DFT results

Pd<sub>5</sub>TlAs (P4/mmm, No. 123) by DFT-r2SCAN => conventional cell volume (7 atoms) 115.6 Å³, volume per atom 16.51 Å³
AcScO<sub>3</sub> (R3m, No. 160) by r2SCAN+rVV10 => conventional cell volume (hexagonal axes, Z = 3) 241.3 Å³
carborundum (SiC) (P3m1, No. 156) by DFT (LDA) => conventional cell volume 63.53 Å³, number of atoms in the cell 6, volume per atom 10.59 Å³
B2NP (I-42d) by SevenNet-0 (machine-learned potential) => conventional cell volume (Z = 4) 134.5 Å³, volume per atom 8.409 Å³